r²SCAN run on Zn2 Zr3 (P4/mmm, No. 123) finished: R at λ = 450 nm = 54 %, R at λ = 550 nm = 55 %, R at λ = 633 nm = 55 %, R at λ = 650 nm = 54 %
DD-RSH-CAM run on O6 Pb2 Ti1 Zr1 (P4mm, No. 99), thallium-on-lead substitution (TlPb) finished: (+1/−1) CTL above the VBM = 1.13 eV, (+1/−1) CTL below the CBM = 2.76 eV